Simulation summary

crystal  space group  method  result
Ag2TlP2  Cmcm  DFT (r2SCAN)  volume of the unit cell (20 atoms) 437.0 Å³
SiGe  P-6m2  DFT (r2SCAN)  volume of the unit cell (8 atoms) 170.5 Å³
BaCa2P2  P-3m1  DFT (LDA)  volume of the unit cell 144.8 Å³; number of formula units Z 1
Ti2Ni4P3  Pm  r2SCAN+rVV10  volume of the unit cell (63 atoms) 749.1 Å³
Rb2LiAu3  P-3m1  PET-MAD-S 1.6 (machine-learned potential)  volume of the unit cell 192.8 Å³; number of atoms in the cell 6; volume per atom 32.14 Å³
Ge5Si3C2  Imm2  DFT-PBEsol  volume of the unit cell (20 atoms) 338.5 Å³
Ga4C3  C2/m  PET-OMat-S (machine-learned potential)  volume of the unit cell (Z = 2) 177.8 Å³; volume per atom 12.70 Å³
CoPt2Cu2  R-3m  DFT (r2SCAN)  volume of the unit cell (hexagonal axes, 15 atoms) 198.2 Å³